formula, symmetry, functional, remark, result
Mg30MnCrO32, P4/mmm, r2SCAN+U, the magnetic order is undecided, magnetic moment 9.00 μB per formula unit
KMnO4, Pnna, HSE06 hybrid DFT, -, magnetic moment 0.00 μB/formula unit
La3Au5Si2, P21/c, r2SCAN meta-GGA, -, total magnetic moment 0.00 μB per formula unit
pabstite (BaSnSi3O9), -, r2SCANh, -, magnetic moment 0.00 μB per formula unit
WAg8Ge7Si8P24, Cm, r2SCANh, the magnetic order is undecided, total magnetic moment 0.22 μB per formula unit
SrGe2O5, Cmce, r2SCAN meta-GGA, -, total magnetic moment 0.00 μB/formula unit
Fe3NiB4, Imm2, DFT (PBEsol), another spin order may be lower, magnetic moment per formula unit 3.36 μB
CsCuCrSe3, Cmcm, r2SCAN meta-GGA, the magnetic order is undecided, M_tot 2.37 μB per formula unit
Sc6Hg2N, Fm-3m, DFT (PBEsol), -, magnetic moment 0.00 μB per formula unit
Hf2W3Al, R-3m, r2SCAN meta-GGA, -, magnetic moment per formula unit 0.00 μB
InTi4NiSe8, F-43m, r2SCAN meta-GGA, doubtful; another spin order may be lower, total magnetic moment 2.79 μB/formula unit
Li3PS4, I-42m, r2SCAN meta-GGA, -, net moment per formula unit 0.00 μB
Li2MnSiO4, Fmm2, DFT (PBE), -, net moment per formula unit 0.00 μB
PtAuCl4, P-1, r2SCAN+rVV10, -, total spin moment 0.00 μB per formula unit
Na2ZnCo2O5, C2/m, r2SCAN meta-GGA, -, total magnetic moment per formula unit 0.00 μB
CoFe, P3m1, DFT (PBEsol), another spin order may be lower, magnetic moment 3.60 μB per formula unit
Co2PtNi, Pmmm, DFT (PBEsol), another spin order may be lower, total spin moment per formula unit 4.70 μB
Pd3ZnAl2, Pmma, r2SCAN meta-GGA, -, net magnetisation per formula unit 0.00 μB
Zr3O, P321, DFT (PBEsol), -, magnetic moment 0.00 μB/formula unit
K2PuCl6, C2/m, PBEsol+U+D4, -, total spin moment 4.00 μB per formula unit
K2Sc6Te9, P-62m, DFT (PBEsol), -, magnetic moment per formula unit 0.00 μB
cubic SrVO3, -, rSCAN, doubtful, total magnetic moment 0.99 μB per formula unit
Eu2CrMnSb4, Imm2, DFT (PBEsol), doubtful, total spin moment 0.45 μB per formula unit
CsTa3O6(SeO3)2, P-3m1, r2SCAN meta-GGA, -, magnetic moment 0.00 μB/formula unit